| Formula | Symmetry | System | Theory | Remark | Result |
|---|---|---|---|---|---|
| Ba$_{2}$BiMgSb | Cmc2$_{1}$ | Cr incorporated on the Mg sublattice (Cr$_{\mathrm{Mg}}$), in the growth limit that most favours this defect | r2SCAN+rVV10 with HSE06 band edges | - | defect formation enthalpy with the Fermi energy at midgap 1.08 eV |
| AuIn$_{3}$K | I4mm | - | r²SCAN | - | hyperbolic window width 0.00 eV; mean imaginary part of the interband dielectric function from 800 to 2500 nm 24 |
| F$_{6}$NiSnZn | P312 | - | r2SCAN+U and HSE06 | - | highest longitudinal piezoelectric constant e 0.30 C m⁻²; maximum longitudinal piezoelectric strain constant 9.3 pC/N; largest shear piezoelectric modulus d 20.8 pC/N; abs(d$_{h}$) 0.0 pC/N; maximum longitudinal piezoelectric voltage coefficient g$_{33}$* 59.4 mV m/N; highest electromechanical coupling constant K² (thickness mode) 0.5 % |
| BiInS$_{3}$ | Pnma | Pb incorporated on the Bi sublattice (Pb$_{\mathrm{Bi}}$) | r2SCAN+rVV10 with HSE06 band edges | further charges may be stable | transition level ε(+/−) measured from the VBM 0.38 eV; transition level ε(+/−) measured down from the CBM 1.79 eV |
| N$_{6}$Sr$_{3}$Th$_{2}$U | C2/m | - | r²SCAN | - | magnitude of the U spin magnetic moment with spin-orbit coupling 0.85 Bohr magnetons |
| Zr2CoCu | P21/m | - | r²SCAN | - | worst-axis ρ$_{0λ}$ 24.8 ×10⁻¹⁶ Ω m² |
| Al$_{4}$Co$_{4}$Ir$_{2}$NiPtTi$_{4}$ | I-42m | +2% axial strain along [001] at fixed cross-section | PBEsol+DMFT | - | maximum long-time d-shell magnetic moment in the paramagnetic phase 0.758 Bohr magnetons; max. d-shell μ$_{inst}$ 1.562 Bohr magnetons; quasiparticle mass renormalization 2.200 |
| NiO$_{12}$Te$_{4}$ | P1 | - | r2SCAN+U | - | distance to the convex hull 108 meV atom⁻¹; crystal density 6.06 g/cc; energy of formation including the spin-orbit interaction -1.006 eV/atom |
| C$_{2}$CaO$_{4}$ | Pmna | - | r²SCAN | without LO-TO splitting | top zone-centre optical mode 1721 cm-1 |
| AsS$_{2}$Sb$_{2}$ | C2/m | - | r2SCAN+D4 | - | exfoliation energy per unit area 28.7 meV/Å^2 |
| Au$_{4}$Bi$_{3}$Pd$_{2}$ | C2/m | - | r²SCAN | - | interband ε$_{2}$ at 3 eV 15; interband ε$_{2}$ at 5 eV 6.3 |
| Ba$_{3}$S$_{5}$Ti | I4/mcm | neutral Ba vacancy (V$_{\mathrm{Ba}}$), 8h position, fractional coordinates 0.16, 0.66, 0, under barium-rich conditions | r2SCAN+rVV10 | - | change in total magnetization 0.0 Bohr magnetons |